1. tetragonal YNi2Ge2 [I4/mmm]: r²SCAN cell volume V 159.0 Å³, number of atoms in the cell 10
2. tetragonal TaNi6Cd [P4/mmm]: r²SCAN cell volume V 97.65 Å³, number of formula units Z 1
3. hexagonal CrC [P63/mmc]: r²SCAN cell volume V 33.32 Å³, number of atoms in the cell 4
4. monoclinic LaScNi2Ga2 [C2/m]: HSE12s cell volume V 221.9 Å³, number of formula units Z 2, volume per atom 18.49 Å³